Computed values

TlGeAs (P-3m1) by r2SCAN+rVV10, from the optical spectrum -> plasma energy of the free electrons 4.36 eV